First-principles data

Formula  Space group  System  Theory  Remark  Result
LiSi2N3  Cmc21, orthorhombic  Si-on-N antisite, site 4a at 0 0.23 0.57  r2SCAN with HSE06 band edges  further charges may be stable  photoluminescence linewidth at 300 K for recombination of a valence-band hole with the defect in charge state -1 0.57 eV
Cr3AlB4  Pmmm  (100) surface, ending in AlB4 over 3 Cr  DFT-r2SCAN  -  WF 4.85 eV